First-principles data

compound & space group & system & method & lowest zone-center optical phonon frequency (negative if imaginary) [cm-1] \\
\hline
HfRuNiSi$_2$ & No. 119 & - & PET-OMat-S (machine-learned potential) & 102.1 \\
beta-silicon carbide & - & [001], [110] shear strain component = +1.8% & DFT-PBEsol & 776.4 \\
Ti$_3$CN$_2$ & No. 164 & - & PET-MAD-S 1.6 (machine-learned potential) & 174.0 \\
antifluorite Li2S & Fm-3m & +3% shear strain between [110] and [001] & DFT-PBE & 304.3 \\